Simulation summary

| crystal | space group | case | functional | remark | result | experiment |
|---|---|---|---|---|---|---|
| Mn2CoO6 | - | nanosheet | hybrid DFT (HSE06) | - | CBM depth below vacuum 6.68 eV | - |
| orthorhombic MgCdTe2 | Pmc21 | - | r2SCAN+rVV10 | - | one-dimensional rms displacement of Mg atoms at 298 K 0.146 Å; one-dimensional rms displacement of Cd atoms at 298 K 0.155 Å; one-dimensional rms displacement of Te atoms at 298 K 0.134 Å | - |
| amorphous (ZnO)0.51(GeO2)0.3(WO3)0.19 | - | - | r2SCAN+rVV10 | a learned potential made the glass | Cahill-Pohl lower limit to the thermal conductivity at 300 K 0.79 W/(m·K); high-T Cahill-Watson-Pohl minimum thermal conductivity 0.86 W/(m·K); compressional wave velocity 4.13 km s⁻¹; transverse elastic wave velocity 2.18 km s⁻¹ | - |
| rhombohedral Hf3ZrC2 | R-3m | - | r2SCAN+rVV10 | - | formation energy per atom -0.78 eV per atom | - |
| Cu6Ag | Immm | - | DFT (r2SCAN) | - | N_3d(E_F) of Cu in states/(eV·Cu atom) 0.10; N_4d(E_F) of Ag in states/(eV·Ag atom) 0.049 | - |
| monoclinic PtSBr2 | P21/m | +2% biaxial strain parallel to (100) | HLE17 | - | calculated VBM–CBM gap 1.47 eV | - |
| tetragonal LaScIn6 | P4/mmm | - | DFT (r2SCAN) | - | volume-normalised absorption cross-section of a small spherical particle in water over 400–700 nm 16 μm²/μm³; volume-normalised absorption cross-section of a small spherical particle in water over 700–1350 nm 3.4 μm²/μm³ | - |
| monoclinic Ti2V4C3P3 | C2/c | - | DFT (r2SCAN) | - | intraband plasma frequency 2.59 eV; RMS Fermi velocity 3.11 ×10⁵ m/s; ρ_0 × λ 23.8 ×10⁻¹⁶ Ω m²; minimum unscreened plasma frequency 2.44 eV; max. plasma freq. 2.85 eV; best-axis ρλ 21.3 ×10⁻¹⁶ Ω m² | - |
| monoclinic Y6ON5 | C2/m | - | DFT (r2SCAN) | - | unscreened Drude ħω_p 3.94 eV; lowest plasmon energy ħω_pl 1.57 eV; transparency window width above the plasmon energy 0.95 eV; percentage of solar radiation absorbed by an opaque slab 59 %; light transmittance τ_v of a 10 nm layer 92 %; hyperbolic spectral bandwidth Δ(ħω) 0.00 eV | - |
| body-centered cubic Mg | - | (100) surface, outermost layer a half-occupied layer of Mg, subsurface Mg | DFT (r2SCAN) | - | workfunction 3.61 eV | Mg (P63/mmc): work function = 3.65 eV (clean surface in vacuum) |
| tetragonal Be2SnGeAs4 | I-4 | - | r2SCAN + spin-orbit coupling | The undoped crystal's own electrons and holes change the coefficient by 10 μV/K or more up to 10¹⁸ per cm³ at 900 K, and the second set's often at heavier doping and lower temperature too. Those values hang on the gap, and on giving electrons and holes the same relaxation time. r2SCAN usually makes a gap too narrow. HSE06 gives these bands a gap of 1.19 eV | relaxation-time-normalized electrical conductivity of the undoped crystal at 600 K 0.0014 ×10¹⁸ per Ω m s; relaxation-time-normalized electrical conductivity of the undoped crystal at 900 K 0.044 ×10¹⁸ per Ω m s | - |
| LaHf2Zn | P4/mmm | - | optB88-vdW | - | calculated VBM–CBM gap 0.00 eV | - |
| amorphous In40O60 (at.%) | - | Pd(In), mean of the individual site values | hybrid DFT (HSE06) | this method missed its lab check; a learned potential made the glass; only 2 of 6 sites gave a value | E_t − E_V, vertical transition -3 → -2 2.27 eV; E_C − E_t, vertical transition -3 → -2 -0.21 eV | - |
| hexagonal Zr3PtPd2Al3 | P-62m | - | DFT (PBEsol) | - | minimum optical phonon frequency ω_min at the Γ point (imaginary modes negative) 107.3 cm-1; phonon resistivity ρ_ph perpendicular to c at T = 300 K 158.0 micro-ohm cm; c-axis electron-phonon resistivity at 300 K 56.13 micro-ohm cm; λ_ep 1.147; conduction-electron mean free path at 300 K 2.571 nm | - |
| Hf3TiP4 | P3m1 | at 7.5 GPa | hybrid DFT (HSE06) | - | DOS within ~0.2 eV of E_F 0.194 states/eV per atom | - |
| NaCoInF6 | P-31c | - | r2SCAN+U | - | closest Co–F contact distance 2.05 Å; closest In–F contact distance 2.09 Å; closest Na–F contact distance 2.32 Å | - |
| BaPd2As | I41/amd | - | r2SCAN+rVV10 | - | imaginary part of the interband dielectric function at 3 eV 7.5; imaginary part of the interband dielectric function at 5 eV 5.7 | - |
| rhombohedral CsPtF6 | R-3m | - | hybrid DFT (HSE06) | - | magnitude of the largest Pt magnetic moment within atomic spheres 0.45 μ_B | - |
| orthorhombic TaCrSi2 | Pbam | - | DFT (r2SCAN) | - | DOS(E_F) (with SOC) 0.55 per eV per atom; cohesive energy per atom with spin-orbit coupling (SOC) 5.44 eV per atom | - |
| monoclinic TlV3S5 | C2/m | - | DFT (r2SCAN) | - | calculated VBM–CBM gap 0.00 eV | - |
| rhombohedral SrLaSbTe | R3m | Mn(La) | r2SCAN+rVV10 with HSE06 band edges | further charges may be stable | PL FWHM (300 K, electron capture, initial charge 0) 0.33 eV | - |
| rhombohedral Ni | R-3m | - | DFT (r2SCAN) | - | nickel 3d occupation number per atom 8.8; occupied Ni 3d band center relative to the Fermi level -2.41 eV | - |
| tetragonal ScPb2TaO6 | P4/mmm | at 16 GPa | DFT (PBEsol) | doubtful | hole effective mass (harmonic mean over directions) 0.427 m₀ | - |
| FeCd11As24 | C222 | (001) surface | r2SCAN+rVV10 | - | workfunction 4.78 eV | - |
| monoclinic B4PAsBiSb | Pm | - | DFT (PBEsol) | - | formation energy per atom 0.33 eV per atom | - |
| trigonal V2TiSi2C5 | P3m1 | - | DFT (LDA) | - | calculated VBM–CBM gap 0.00 eV | - |
| trigonal Mg2Al2Te2Se3 | P-3m1 | - | r2SCAN+rVV10 | - | hole effective mass m_h* in the (001) plane 1.2 m₀ | - |
| trigonal Sn4PtS10 | P-3m1 | Pt(Sn)^× (site 2 of 2), pure-element reservoirs, 45-atom supercell | r2SCAN+rVV10 | doubtful: it includes the strain energy of another functional's geometry | formation energy -0.04 eV | - |
| tetragonal K2HgGeSe4 | I-42m | - | r2SCAN+rVV10 | - | calculated SOC-corrected minimum direct gap 1.82 eV | - |
| K2NaH2F | Cm | +2.4% biaxial strain in the (001) plane | DFT (r2SCAN) | without LO-TO splitting | highest optical phonon frequency at Γ 909 cm-1 | - |
| monoclinic Sr2AlGeP | P21/m | N(Ge), at the chemical potential limit most favorable to the defect | r2SCAN+rVV10 with HSE06 band edges | - | formation energy in the +1 charge state with the Fermi level at the valence band maximum 2.84 eV; formation energy in the 0 charge state with the Fermi level at the valence band maximum 3.31 eV; formation energy in the -1 charge state with the Fermi level at the valence band maximum 3.87 eV | - |
| cubic Sr2AgAs | Fm-3m | - | hybrid DFT (HSE06) | - | calculated VBM–CBM gap 0.24 eV | - |